First-principles data

KScGeSe3 (P21/m, monoclinic)
functional: r2SCAN+rVV10
energy above hull: 3 meV/atom
cohesive energy: 4.22 eV/atom
density: 4.06 g/cm³

Hg3Cd2Be5Te10 (C2, monoclinic)
functional: r2SCAN+rVV10
shear modulus: 25 GPa
Young's modulus: 64 GPa